formula; space group; functional; λe-ph; electron mean free path at 300 K [nm]
TaRu3RhAl3; Amm2; r2SCAN meta-GGA; 0.163; 16.82
Ta5W3; Cmmm; r2SCAN meta-GGA; 0.572; 6.370